Simulation summary

WPd3Pt4 [#139]; r²SCAN; unit cell volume (Z = 2) 242.4 Å³
MgZnO2 [P3m1]; GGA-PBEsol; unit cell volume 47.29 Å³; number of formula units Z 1
ordered Al0.5Ga0.5NbO4 [#8]; r²SCAN; unit cell volume 290.6 Å³; number of atoms in the cell 24; volume per atom 12.11 Å³
molybdenum oxytetrachloride [#79]; DFT-LDA; unit cell volume 242.5 Å³; number of atoms in the cell 12
TiCu3Si2 [#129]; r²SCAN; unit cell volume 154.2 Å³; number of formula units Z 2; volume per atom 12.85 Å³
Zr2O [#164]; DFT-LDA; unit cell volume 46.31 Å³; number of formula units Z 1; volume per atom 15.44 Å³
MnFe2Al3 [#123]; GGA-PBEsol; unit cell volume 71.10 Å³; number of atoms in the cell 6; volume per atom 11.85 Å³
Mg4Cd2TeSe5 [#1]; GGA-PBEsol; unit cell volume 334.1 Å³; number of formula units Z 1
Mo2Fe [#69]; r²SCAN (remark: doubtful: the cells may differ in a second way, such as a distortion that only some of them made, so their differences needn't come from the stated change); unit cell volume (12 atoms) 165.9 Å³
Ba2Ag6As5 [I4/mmm]; GGA-PBEsol; unit cell volume (Z = 2) 566.7 Å³
vanadium [#229]; GGA-PBE; unit cell volume 26.92 Å³; number of atoms in the cell 2; volume per atom 13.46 Å³
B20 AuBe; HSE; unit cell volume (Z = 4) 102.7 Å³; volume per atom 12.84 Å³
Ca3AsIBr2 [#123]; HSE; unit cell volume 221.1 Å³; number of formula units Z 1; volume per atom 31.59 Å³
ordered Hf0.25Zr0.75S2 [#12]; DFT-LDA; unit cell volume (24 atoms) 430.5 Å³; volume per atom 17.94 Å³
Tl2Ag2SnTe4 [#42]; r²SCAN; unit cell volume (Z = 4) 1146 Å³
Ag3FeP2O8 [#12]; PBE+U; unit cell volume (28 atoms) 353.4 Å³